DFT results

α′-Ag3In (Pm-3m) was studied in DFT-PBE, where its cell volume (4 atoms) equals 76.05 Å³.

Within r2SCAN+rVV10, Cs₂HfO₃ (Cmcm) is found to have a volume of the unit cell of 504.7 Å³, a number of atoms in the cell of 24 and a volume per atom of 21.03 Å³.

Ba3ZrHf2O9 (Cmmm) was studied in DFT-PBE, where its volume of the conventional unit cell (30 atoms) equals 446.0 Å³ and its volume per atom equals 14.87 Å³.

TaNi₂ (P6/mmm) was studied in DFT-r2SCAN, where its volume of the unit cell equals 38.61 Å³ and its number of atoms in the cell equals 3.

Within HISS, Sc₂Rh₄Zn₂B (I4/mmm) is found to have a unit-cell volume of 253.7 Å³ and a number of atoms in the cell of 18.

fcc elemental rhodium was studied in DFT-PBE, where its unit cell volume (4 atoms) equals 56.17 Å³ and its volume per atom equals 14.04 Å³.

Within PET-MAD-S 1.6 (machine-learned potential), PtAg (P6₃/mmc) is found to have a unit cell volume (4 atoms) of 64.71 Å³.

FeSi (iron monosilicide) (P6/mmm) was studied in r2SCAN+rVV10, where its conventional cell volume (6 atoms) equals 76.80 Å³.

Within PET-OMat-S (machine-learned potential), LaInHgTe₃ (Cmcm) is found to have a unit cell volume of 850.0 Å³ and a number of atoms in the cell of 24.

CeFeGe₃ (Fmm2) was studied in DFT (LDA), where its conventional cell volume (20 atoms) equals 342.5 Å³ and its volume per atom equals 17.13 Å³.

Within non-SCC DFTB (tight binding), SiO₂ (silicon(IV) oxide) (P6₂22) is found to have a unit cell volume (Z = 3) of 117.2 Å³.

Within DFT-r2SCAN, NiAs-type cobaltous sulfide (P6₃/mmc) is found to have a conventional cell volume (4 atoms) of 49.27 Å³.

Within HSEsol, C15 ZrCr₂ (Fd3̄m) is found to have a unit cell volume (Z = 8) of 415.7 Å³.

Within r2SCAN+rVV10, TlAl₃Te₅ (P2₁/m) is found to have a unit-cell volume of 598.0 Å³, a number of atoms in the cell of 18 and a volume per atom of 33.22 Å³.

Within r2SCANh, LaV2Al20 (Fd-3m) is found to have a unit-cell volume of 3027 Å³ and a number of atoms in the cell of 184.

Within DFT-r2SCAN, RaRh2Ge2 (I4/mmm) is found to have a conventional cell volume of 225.1 Å³ and a number of atoms in the cell of 10.

Within CHGNet 0.3.0 (machine-learned potential), beta-HgS (F-43m) is found to have a volume of the conventional unit cell of 216.0 Å³ and a number of formula units Z of 4.

Within DFT-r2SCAN, LaInO (P4/nmm) is found to have a volume of the conventional unit cell of 143.3 Å³ and a number of atoms in the cell of 6.

RbAg₂MnCl₈ (P1̄) was studied in r2SCAN+U+rVV10, where its volume of the conventional unit cell (Z = 1) equals 318.2 Å³.

Within r2SCAN+rVV10, ceria (ceric oxide) (Fm3̄m) is found to have a volume of the unit cell (12 atoms) of 159.5 Å³ and a volume per atom of 13.29 Å³.

Fe₃Pd₅ (Pmm2) was studied in EAM (force field), where its unit cell volume equals 109.0 Å³ and its number of formula units Z equals 1.

Within r2SCAN+rVV10, C₁₁H₂₃FeN₂SSi₂ (P1̄) is found to have a cell volume (Z = 2) of 772.0 Å³.

Mn₂Cu₄InSn (R3̄m) was studied in DFT-r2SCAN, where its unit-cell volume (hexagonal axes, Z = 3) equals 354.2 Å³.

Within DFT-r2SCAN, Na₃LuF₆ (P1̄) is found to have a conventional cell volume (Z = 2) of 268.2 Å³.